First-principles data

Cu8V7MoO32 (P1)
functional: r²SCAN+U+rVV10
cell volume V: 516.5 Å³
number of atoms in the cell: 48
volume per atom: 10.76 Å³

GeTe₂ (I4/mcm)
functional: GGA-PBEsol
cell volume V (Z = 4): 320.5 Å³
volume per atom: 26.71 Å³

CrV₂MoO₆ (R3)
functional: GGA-PBEsol
cell volume V (hexagonal axes, 30 atoms): 287.5 Å³

Tl₃Bi₂O₄Br₃ (P4/mmm)
functional: r²SCANh
cell volume V: 262.8 Å³
number of atoms in the cell: 12
volume per atom: 21.90 Å³

SrYAgSe₃ (C2/m)
functional: mBEEF
cell volume V (Z = 4): 640.4 Å³
volume per atom: 26.68 Å³

Sb₂Te₃ (R3̄m)
functional: PBE+D3(BJ)
cell volume V (hexagonal axes): 468.4 Å³
number of atoms in the cell: 15
volume per atom: 31.23 Å³

Pb₂CdSnSe₂S₂ (Pm)
functional: SOGGA11
cell volume V: 599.6 Å³
number of formula units Z: 3

RuIr₅ (C2/m)
functional: PET-OMat-S (machine-learned potential)
cell volume V (Z = 2): 172.5 Å³

YNiAuZn (R3m)
functional: r²SCAN
cell volume V (hexagonal axes, 12 atoms): 219.7 Å³

Pt5SnP (P4/mmm)
functional: GAM
cell volume V: 111.7 Å³
number of formula units Z: 1

SrS₃O₁₀ (P2₁/c)
functional: r²SCAN
cell volume V (56 atoms): 852.3 Å³
volume per atom: 15.22 Å³

Re₂MoTe₆ (P6̄m2)
functional: optPBE-vdW
cell volume V: 255.1 Å³
number of formula units Z: 1
volume per atom: 28.34 Å³

Zn₂Cd₂S₃Se (Pmm2)
functional: GGA-PBEsol
cell volume V: 181.3 Å³
number of formula units Z: 1
volume per atom: 22.66 Å³

TaMn₂ (Fd3̄m)
functional: r²SCAN
cell volume V: 330.7 Å³
number of atoms in the cell: 24

CeTiGe (I4/mmm)
functional: r²SCAN
cell volume V: 274.8 Å³
number of atoms in the cell: 12

KHS (P2₁/m)
functional: HSE
cell volume V: 142.6 Å³
number of formula units Z: 2

HgTiN₂ (P3m1)
functional: AM05
cell volume V (4 atoms): 56.59 Å³

Pd₇Hg (Fm3̄m)
functional: HSE
cell volume V: 496.5 Å³
number of atoms in the cell: 32
volume per atom: 15.52 Å³

Hf₃ZrN₄ (Pm3̄m)
functional: SevenNet-0 (machine-learned potential)
cell volume V: 94.70 Å³
number of formula units Z: 1

LiSbN₂ (I4̄2d)
functional: r²SCAN
cell volume V: 211.0 Å³
number of atoms in the cell: 16

Li₃Mn(CN₂)N (P4/nmm)
functional: r²SCAN+rVV10
cell volume V: 172.3 Å³
number of formula units Z: 2
volume per atom: 10.77 Å³

Cs₂MoCl₅ (P4/mmm)
functional: HISS
remark: not the ground state
cell volume V (8 atoms): 281.5 Å³
volume per atom: 35.18 Å³

Ba₂SmMgN₃ (C2/m)
functional: r²SCAN
cell volume V: 596.7 Å³
number of atoms in the cell: 28

CoNi2Si6 (I4/mmm)
functional: GGA-PBE
cell volume V (18 atoms): 235.9 Å³

LaScO3 (P3m1)
functional: revPBE
cell volume V: 73.00 Å³
number of formula units Z: 1
volume per atom: 14.60 Å³

Ti₃Co₂NiSi₃ (Amm2)
functional: MACE-MPA-0 (machine-learned potential)
cell volume V: 234.7 Å³
number of formula units Z: 2

Ta₅P₄ (I4/m)
functional: r²SCAN
cell volume V: 314.6 Å³
number of atoms in the cell: 18

AgTiF₆ (C2)
functional: r²SCAN+U
cell volume V: 848.6 Å³
number of formula units Z: 6

CsNa₂Sb (Fm3̄m)
functional: r²SCAN
cell volume V (Z = 4): 524.5 Å³

Tl₂AgVCl₆ (C2/m)
functional: r²SCAN+U+rVV10
cell volume V: 528.4 Å³
number of formula units Z: 2

Cu₂B₂Te₃S (C2)
functional: HSE
cell volume V: 313.3 Å³
number of formula units Z: 2

claudetite (As₂O₃) (P2₁/c)
functional: HSEsol
cell volume V (20 atoms): 316.6 Å³